Calculated properties

With DFT (r2SCAN), we obtain for Zr6RhPt in I4/mmm, tetragonal an absorption of a small sphere in water (400 to 700 nm) of 16 μm²/μm³ and an absorption of a small sphere in water (700 to 1350 nm) of 3.7 μm²/μm³.

With DFT (r2SCAN), we obtain for BaPdZn11 in C2/m, monoclinic an absorption of a small sphere in water (400 to 700 nm) of 12 μm²/μm³ and an absorption of a small sphere in water (700 to 1350 nm) of 3.1 μm²/μm³.

With DFT (r2SCAN), we obtain for Sc3Mg2Ni3 in P6_3/mcm, hexagonal an absorption of a small sphere in water (400 to 700 nm) of 19 μm²/μm³ and an absorption of a small sphere in water (700 to 1350 nm) of 5.0 μm²/μm³.

With DFT (r2SCAN), we obtain for ScZrCu4Ga2 in P-6m2, hexagonal an absorption of a small sphere in water (400 to 700 nm) of 12 μm²/μm³ and an absorption of a small sphere in water (700 to 1350 nm) of 7.2 μm²/μm³.